DFT results

## intermetallic Y4Ag3Sn [I4/mmm]
DFT-r2SCAN results
electric field gradient Vzz at Y: -0.68 ×10²¹ V/m²
asymmetry parameter η of the Y EFG tensor: 0.43
electric field gradient Vzz at Sn: -2.18 ×10²¹ V/m²
asymmetry parameter η of the Sn EFG tensor: 0.00